{"formula": "BiPd", "sg": "P63/mmc", "xc": "PET-OMat-S (machine-learned potential)", "cell volume [Å³]": 93.09, "number of formula units Z": 2, "volume per atom [Å³]": 23.27}
{"formula": "Al2SbPO8", "sg": "P222", "xc": "PBE+D3(BJ)", "unit-cell volume (Z = 1) [Å³]": 179.6}
{"formula": "BeMnAlO4", "sg": "Imma", "xc": "r²SCAN+U", "cell volume [Å³]": 244.2, "number of atoms in the cell": 28, "volume per atom [Å³]": 8.720}
{"formula": "Ti2NbNi3Cu3Al3", "sg": "Imm2", "xc": "r²SCAN+rVV10", "volume of the unit cell [Å³]": 311.9, "number of atoms in the cell": 24}
{"formula": "TaCu2", "sg": "I4/mmm", "xc": "hybrid DFT (HSE06)", "unit cell volume (Z = 2) [Å³]": 83.96}
{"formula": "KCeCdBr6", "sg": "P-31c", "xc": "r²SCAN+U", "cell volume V (18 atoms) [Å³]": 668.5}
{"formula": "Zr3Al3C5", "sg": "P63/mmc", "xc": "DFT (PBEsol)", "volume of the conventional unit cell (22 atoms) [Å³]": 264.3}
{"formula": "Rh2PdZn3", "sg": "P4/mmm", "xc": "BEEF-vdW", "cell volume [Å³]": 85.62, "number of formula units Z": 1}
{"formula": "Ba2DySbO6", "sg": "Fm-3m", "xc": "DFT (r2SCAN)", "conventional cell volume [Å³]": 600.0, "number of formula units Z": 4}
{"formula": "Mg26ZnS27", "sg": "F-43m", "xc": "DFT (r2SCAN)", "unit cell volume [Å³]": 4875, "number of atoms in the cell": 216}
{"formula": "BaSrPdO3", "sg": "Imm2", "xc": "MACE-MPA-0 (machine-learned potential)", "unit cell volume [Å³]": 203.1, "number of formula units Z": 2}
{"formula": "Ge2SbAlTe5", "sg": "P3m1", "xc": "rev-vdW-DF2", "cell volume V (Z = 1) [Å³]": 255.9, "volume per atom [Å³]": 28.43}